Computed values

| Crystal | Symmetry | Method | Result |
|---|---|---|---|
| NbPt2Se3Te3 | P3m1 | HSE06+D3(BJ) | conventional cell volume (9 atoms) 194.8 Å³ |
| MgAu2Ga | P6_3/mmc, hexagonal | DFT-r2SCAN | cell volume 144.4 Å³; number of formula units Z 2 |
| 4H-Ge | - | DFT (LDA) | cell volume (8 atoms) 174.4 Å³; volume per atom 21.80 Å³ |
| ZnPI | Cmcm | r2SCAN+D3(BJ) | cell volume (12 atoms) 321.2 Å³ |
| AgMg2F5 | Cmcm, orthorhombic | DFT-r2SCAN | cell volume V (Z = 4) 395.5 Å³ |
| β-K3AlF6 | I4/m | HSEsol | unit-cell volume 1489 Å³; number of formula units Z 10 |
| In4TeSe5 | Imma | r2SCAN+rVV10 | cell volume (80 atoms) 2222 Å³; volume per atom 27.77 Å³ |
| TaNbN | P-3m1, trigonal | DFT-PBEsol | cell volume (6 atoms) 79.88 Å³; volume per atom 13.31 Å³ |
| MoSiC2 | P3m1, trigonal | PET-OMAD-S (machine-learned potential) | unit cell volume 91.47 Å³; number of atoms in the cell 8; volume per atom 11.43 Å³ |
| TiNbS4 | P2_1/c, monoclinic | DFT-PBEsol | unit cell volume (12 atoms) 222.2 Å³ |
| BaPdSn3 | I4mm, tetragonal | SevenNet-l3i5 (machine-learned potential) | unit-cell volume (Z = 2) 280.6 Å³; volume per atom 28.06 Å³ |
| SrPbSn2O6 | P4/mmm, tetragonal | DFT-PBE | volume of the conventional unit cell 142.8 Å³; number of formula units Z 1; volume per atom 14.28 Å³ |
| Cs2TlSb | Imm2, orthorhombic | WC | conventional cell volume 344.5 Å³; number of atoms in the cell 8 |
| Pd | Fm-3m | DFT-PBE | cell volume 61.92 Å³; number of atoms in the cell 4 |
| TiV5 | P-1 | DFT-r2SCAN | unit cell volume (Z = 1) 83.88 Å³ |
| Re6Fe6Al3Ga | Fmm2, orthorhombic | PET-OMat-S (machine-learned potential) | unit cell volume 861.4 Å³; number of formula units Z 4 |
| YAlO3 | I4/mcm, tetragonal | SevenNet-0+D3(BJ) (machine-learned potential) | unit-cell volume (20 atoms) 202.5 Å³ |
| IrAlO4 | P2_1/c, monoclinic | DFT-PBEsol | volume of the conventional unit cell (12 atoms) 117.6 Å³ |
| PdAgCu3 | C2/c, monoclinic | EAM (force field) | unit cell volume 274.7 Å³; number of atoms in the cell 20 |
| B2 TiRu | - | SCAN | cell volume 28.33 Å³; number of formula units Z 1 |
| CuGa7Ti8O28 | P1, triclinic | DFT-HSE06 | cell volume V 556.2 Å³; number of formula units Z 1 |
| Ti35Ta | P-6m2, hexagonal | DFT-r2SCAN | unit cell volume (Z = 1) 623.9 Å³; volume per atom 17.33 Å³ |
| La4BiAsSb2 | P2/m | N12 | conventional cell volume (8 atoms) 261.8 Å³; volume per atom 32.73 Å³ |
| GaSbTe3 | R3m, rhombohedral | PBE+D3(BJ) | cell volume (hexagonal axes, Z = 3) 428.8 Å³ |